When the Nb₃Au/HfO₂ interface is calculated with DFT (r2SCAN) (remark: a learned potential made the glass; this method failed a lab check: effective work function on HfO₂), the Φm,eff is 3.85 eV.
We ran DFT (r2SCAN) on the Ru₃Ag/ZrO₂ interface (remark: a learned potential made the glass; this method failed a lab check: effective work function on HfO₂) and found that its Φm,eff is 4.190 eV.
When the Pb₃Ta/HfO₂ interface is calculated with DFT (r2SCAN) (remark: a learned potential made the glass; this method failed a lab check: effective work function on HfO₂), the Φm,eff is 4.060 eV.
We ran DFT (r2SCAN) on the crystalline Cr/Al₂O₃ interface, with 7 interfacial O atoms per nm² (remark: a learned potential made the glass; this method failed its lab check) and found that its Φm,eff is 5.417 eV.
We ran DFT (r2SCAN) on the crystalline Nb₃AlN₄/HfO₂ interface, with 4.5 interfacial O atoms per nm² (remark: a learned potential made the glass; this method failed its lab check) and found that its Φm,eff is 4.778 eV.
We ran DFT (r2SCAN) on the crystalline HfTaC₂/HfO₂ interface, with 4.5 interfacial O atoms per nm² (remark: a learned potential made the glass; this method failed its lab check) and found that its Φm,eff is 3.565 eV.
We ran DFT (r2SCAN) on the Bi₃Ir/HfSiO₄ interface (remark: a learned potential made the glass; this method failed a lab check: effective work function on HfO₂) and found that its Φm,eff is 4.33 eV.
When the crystalline PtW/HfSiO₄ interface, with 4.5 interfacial O atoms per nm² is calculated with DFT (r2SCAN) (remark: a learned potential made the glass; this method failed its lab check), the Φm,eff is 5.224 eV.
We ran DFT (r2SCAN) on the crystalline Ir₃Ni/HfO₂ interface, with 4.5 interfacial O atoms per nm² (remark: a learned potential made the glass; this method failed its lab check) and found that its Φm,eff is 5.474 eV.
When the Lu₃Al/SiO₂ interface is calculated with DFT (r2SCAN) (remark: a learned potential made the glass), the Φm,eff is 3.515 eV, the work function Φ of the detached electrode is 3.021 eV and the unrelaxed interfacial separation energy per unit area is 3.843 J/m^2.
We ran DFT (r2SCAN) on largely disordered NiTi on amorphous Al2O3 with 4.5 O/nm² between them (remark: a learned potential made the glass; this method failed its lab check) and found that its Φm,eff is 3.860 eV.
When Ga3Pt on amorphous Al2O3 is calculated with DFT (r2SCAN) (remark: a learned potential made the glass; this method failed a lab check: effective work function on HfO₂), the Φm,eff is 3.895 eV.
We ran DFT (r2SCAN) on Tl3Ba on amorphous Al2O3 (remark: a learned potential made the glass; this method failed a lab check: effective work function on HfO₂) and found that its Φm,eff is 3.442 eV.
We ran DFT (r2SCAN) on the In₃Hf/HfSiO₄ interface (remark: a learned potential made the glass; this method failed a lab check: effective work function on HfO₂) and found that its Φm,eff is 4.27 eV.
We ran DFT (r2SCAN) on the crystalline Mo₃Nb/HfO₂ interface, with 2 interfacial O atoms per nm² (remark: a learned potential made the glass; this method failed its lab check) and found that its Φm,eff is 4.093 eV.
We ran DFT (r2SCAN) on the Ta₃Pd/SiO₂ interface (remark: a learned potential made the glass) and found that its Φm,eff is 4.131 eV and its work function Φ of the detached electrode is 4.098 eV.